When PtRa2 (R3m) is calculated with r2SCAN+rVV10, the cell volume V (hexagonal axes, Z = 3) is 422.8 Å³.
We ran PBE on AlB2-type TaB2 (P6/mmm) and found that its cell volume V (Z = 1) is 27.69 Å³.